DFT results

Q: What does r2SCAN+U give for Li8CoO5F (P1)?
A: The cell volume per atom is 9 Å3/atom.

Q: What does r2SCAN give for cubic Ba2InPO6 (Fm-3m, No. 225)?
A: The cell volume per atom is 12 Å3/atom.

Task: estimate the PET-OMat-S (machine-learned potential) result for In5AsAlP7 (R3m) (-1% biaxial strain in the (0001) plane).
Answer: cell volume per atom 25 Å3/atom

Q: What does MACE-MPA-0 (machine-learned potential) give for monoclinic Ag4SiSe4 (Cm, No. 8)?
A: The cell volume per atom is 23 Å3/atom.